Simulation summary

1. V2ErNa3O8 (P2_1/c, No. 14): r²SCAN (remark: 4f levels left out) energy above hull 0.0 meV/atom, density 4.09 g/cm³
2. ZnAg3Li3F8 (R-3m, No. 166): r²SCAN energy above hull 33 meV/atom, cohesive energy 3.68 eV/atom, density 5.30 g/cm³
3. C7H4Cl4FGaO (P2_1/m, No. 11): r²SCAN+rVV10 energy above hull 194 meV/atom, cohesive energy 4.75 eV/atom, density 1.99 g/cm³
4. In2YTlCl6 (P2_1/c, No. 14): r²SCAN+rVV10 energy above hull 37 meV/atom, cohesive energy 3.71 eV/atom, density 4.06 g/cm³, formation energy with spin-orbit coupling -1.699 eV/atom